First-principles data

According to Tersoff (force field), 3C-SiC (F-43m) has a cell volume V (8 atoms) of 82.84 Å³.